Formula & Symmetry & Case & Method & Result \\
\hline
ZrPdPt$_{4}$ intermetallic & C2/m & - & DFT (r2SCAN) & energy above the convex hull 92 meV/atom; cohesive energy 6.10 eV per atom; density of states at the Fermi level 0.56 per eV per atom; bare electronic specific heat coefficient γ 7.92 mJ/(mol K²); mass density 16.92 g/cc; formation energy E$_{f}$ calculated with spin–orbit coupling (SOC) -0.651 eV per atom \\
cesium magnesium iodide (CsMgI3) & P6$_{3}$/mmc & - & r2SCAN+rVV10, harmonic, at constant volume & r2SCAN harmonic phonon heat capacity at 298 K 122.0 J/(mol K) \\
Heusler ZrPd$_{2}$In (110) & - & 6.9 Å slab & PBEsol+DMFT & electronic specific-heat coefficient γ 4.996 mJ/(mol K²) \\
PdB & Cmcm & - & PBEsol+DMFT & electronic specific-heat coefficient γ 1.632 mJ/(mol K²) \\